{"formula": "hexagonal Zr5Sn4", "sg": "P6_3/mcm", "xc": "r2SCAN+rVV10", "volume of the conventional unit cell (18 atoms) [Å³]": 398.5}
{"formula": "trigonal RbLiSnF6", "sg": "P312", "xc": "DFT-PBEsol", "unit cell volume [Å³]": 152.7, "number of atoms in the cell": 9, "volume per atom [Å³]": 16.97}
{"formula": "monoclinic CuIrS4", "sg": "P2_1/c", "xc": "r2SCAN+rVV10", "volume of the conventional unit cell (12 atoms) [Å³]": 186.8}
{"formula": "CoSb3", "sg": "Pnnm", "xc": "DFT-r2SCAN", "conventional cell volume (Z = 4) [Å³]": 367.4}
{"formula": "Sc2Co4MgZn", "sg": "Amm2", "xc": "HISS", "cell volume (16 atoms) [Å³]": 212.9}
{"formula": "orthorhombic In4Al2B2Sb3As5", "sg": "Amm2", "xc": "DFT-PBEsol", "unit-cell volume [Å³]": 813.6, "number of atoms in the cell": 32}
{"formula": "monoclinic C3H5CdCl3N2", "sg": "C2/c", "xc": "r2SCAN+rVV10", "volume of the conventional unit cell (Z = 8) [Å³]": 1534, "volume per atom [Å³]": 13.70}
{"formula": "hexagonal NaZnCO3F", "sg": "P-6m2", "xc": "DFT-PBE", "unit cell volume [Å³]": 82.36, "number of atoms in the cell": 7}
{"formula": "monoclinic CdGa2Se2S2", "sg": "C2", "xc": "r2SCAN+rVV10", "unit cell volume (Z = 2) [Å³]": 334.7, "volume per atom [Å³]": 23.91}
{"formula": "Co6Ni3Ir", "sg": "P21/m", "xc": "DFT-r2SCAN", "cell volume [Å³]": 221.6, "number of atoms in the cell": 20}
{"formula": "KLiSe", "sg": "P4/nmm", "xc": "DFT-r2SCAN", "unit cell volume [Å³]": 146.3, "number of atoms in the cell": 6, "volume per atom [Å³]": 24.38}
{"formula": "rhombohedral BaC2", "sg": "R-3m", "xc": "DFT-PBEsol", "unit cell volume (hexagonal axes) [Å³]": 166.4, "number of formula units Z": 3}
{"formula": "CrAgGe2", "sg": "C2/m", "xc": "DFT-r2SCAN", "unit cell volume [Å³]": 1600, "number of atoms in the cell": 96, "volume per atom [Å³]": 16.67}
{"formula": "tetragonal BaZnIn3", "sg": "I4mm", "xc": "PET-OMat-S (machine-learned potential)", "unit-cell volume [Å³]": 284.5, "number of atoms in the cell": 10}
{"formula": "tetragonal TiZn", "sg": "P4/mmm", "xc": "PET-MAD-S 1.6 (machine-learned potential)", "cell volume V [Å³]": 30.36, "number of atoms in the cell": 2}
{"formula": "orthorhombic HfZr2NbN4", "sg": "Pmmm", "xc": "GAM", "unit cell volume [Å³]": 94.52, "number of atoms in the cell": 8}
{"formula": "CaGeP2O8", "sg": "C2/c", "xc": "r2SCAN-L", "cell volume [Å³]": 554.2, "number of formula units Z": 4}
{"formula": "rhombohedral ordered In0.4Ga0.6Sb0.2As0.8", "sg": "R3m", "xc": "DFT (LDA)", "unit-cell volume (hexagonal axes) [Å³]": 765.4, "number of atoms in the cell": 30, "volume per atom [Å³]": 25.51}
{"formula": "SrAlF5", "sg": "P21/m", "xc": "DFT-r2SCAN", "volume of the conventional unit cell [Å³]": 173.0, "number of formula units Z": 2, "volume per atom [Å³]": 12.36}
{"formula": "tetragonal BaHo2PdO5", "sg": "P4/mbm", "xc": "DFT-r2SCAN", "unit cell volume (Z = 2) [Å³]": 248.7}
{"formula": "cubic ErTmAu2", "sg": "Fm-3m", "xc": "DFT-r2SCAN", "volume of the conventional unit cell [Å³]": 351.5, "number of formula units Z": 4, "volume per atom [Å³]": 21.97}
{"formula": "TiPd3Zn2", "sg": "P4/mmm", "xc": "DFT-PBEsol", "volume of the unit cell [Å³]": 84.81, "number of atoms in the cell": 6}
{"formula": "rhombohedral Li3Ru4O8", "sg": "R3m", "xc": "DFT-r2SCAN", "unit cell volume (hexagonal axes) [Å³]": 440.1, "number of atoms in the cell": 45, "volume per atom [Å³]": 9.780}
{"formula": "tetragonal SrPd2Si2", "sg": "I4/mmm", "xc": "DFT-r2SCAN", "unit cell volume (10 atoms) [Å³]": 185.1, "volume per atom [Å³]": 18.51}